First-principles data

trigonal VNbC (P3m1)
functional: r2SCAN
plasma frequency: 2.78 eV
rms Fermi velocity ⟨v_F²⟩^(1/2): 3.47 ×10⁵ m/s
λ × ρ0: 24.2 ×10⁻¹⁶ Ω m²
smallest intraband plasma frequency: 2.69 eV
largest principal plasma frequency: 2.95 eV
ρλ along the most favorable axis: 21.8 ×10⁻¹⁶ Ω m²

monoclinic PuScNa2Te4 (P2/m)
functional: r2SCAN+rVV10
Vzz(Sc): -0.39 ×10²¹ V/m²
EFG asymmetry parameter η at the Sc site: 0.44
absolute value of eQV_zz/h at the scandium nucleus: 2.08 MHz
frequency of the uppermost Sc NQR line: 0.437 MHz

rhombohedral AlAg17Pt9(11-20) (R3m)
functional: r2SCAN
vacuum work function: 4.52 eV

tetragonal Bi2Pd7Ca (I4/mmm)
functional: r2SCAN
Pd 4d PDOS per atom integrated over occupied states: 9.4
EF-referenced center of mass of the occupied Pd 4d partial DOS: -2.69 eV
Bi 6s PDOS per atom integrated over occupied states: 1.7
EF-referenced center of mass of the occupied Bi 6s partial DOS: -11.49 eV
Bi 6p PDOS per atom integrated over occupied states: 3.1
EF-referenced center of mass of the occupied Bi 6p partial DOS: -3.75 eV

rhombohedral ZnLaPO (R-3m), under uniaxial strain of -1.5% in the [11-20] direction
functional: MACE-MPA-0 (machine-learned potential)
total energy per atom referenced to zero strain: 1.630 meV per atom
σ (uniaxial, tension positive): -1.875 GPa

Be2C (Fm-3m), Al on Be's site, in the growth that favours it most
functional: r2SCAN with HSE06 band edges
formation energy E_f of the defect with charge +1 for a Fermi level at the top of the valence band: 0.62 eV
formation energy E_f of the defect with charge 0 for a Fermi level at the top of the valence band: 2.52 eV

tetragonal AlCu4Pd4 (I4/mmm)
functional: r2SCAN
volumetric mass density: 9.83 g/cm³
decomposition energy (negative if stable): 62 meV per atom
cohesive energy: 4.27 eV per atom
electronic DOS g(EF): 0.31 per eV per atom

CrSnSe4 (C2/m)
functional: r2SCAN+rVV10
bulk modulus K: 41 GPa

monoclinic MgKAsSe3 (P2_1/m)
functional: r2SCAN+rVV10
electron density-of-states effective mass: 0.63 m0
conduction band effective density of states Nc at 300 K: 1.2e+19 cm^-3
energy separation to the next conduction band: 0.89 eV
mh*: 0.80 m0
hole DOS effective mass: 3.3 m0
effective density of states at the valence band edge at 300 K: 1.5e+20 cm^-3

MgZn2O3 (I-4m2)
functional: PBEsol
E_form: -1.89 eV per atom

rhombohedral W2Ba3O9 (R-3c)
functional: r2SCAN
phononic thermal conductivity κph parallel to the crystallographic a axis at 300 K from the BTE at the r2SCAN level: 1.39 W/(m K)
component of the lattice thermal conductivity tensor along b at 300 K (DFT-r2SCAN, BTE): 1.39 W/(m K)
c-axis lattice thermal conductivity at 300 K from the Boltzmann transport equation with r2SCAN: 1.70 W/(m K)
phonon mean free path at 50% cumulative lattice thermal conductivity at 300 K (BTE, r2SCAN): 7.4 nm
average LTC at 300 K excluding isotope scattering, from r2SCAN Boltzmann transport calculations: 1.50 W/(m K)
τ_4ph⁻¹/τ_tot⁻¹ for heat-carrying modes (r2SCAN-BTE, T = 300 K): 12.1 %

monoclinic ZnRbIBr2 (P2_1/m)
functional: r2SCAN+rVV10
Br 4p PDOS per atom integrated over occupied states: 5.7
occupied Br 4p band center relative to the valence band maximum: -1.30 eV

1T-TaSe2 (P-3m1)
functional: r2SCAN+rVV10
tantalum 5d density of states at the Fermi energy per eV per tantalum atom: 1.14
selenium 4p density of states at the Fermi energy per eV per selenium atom: 0.19

rhombohedral BaCsN3O6 (R3)
functional: r2SCAN
remark: without LO-TO splitting
highest phonon wavenumber at q = 0 (without LO–TO splitting): 1369 cm-1

monoclinic AgPS3 (C2/m)
functional: r2SCAN
mh* (10° from a): 1.1 m0
mh at 10° to the (001) plane normal: 3.1 m0
hole mass along the b-axis: 4.2 m0

monoclinic Ba5Te3SSe (Cm), under +1.8% shear between [001] and [010]
functional: PBEsol
lowest zone-center optical phonon frequency (negative if imaginary): 45.29 cm-1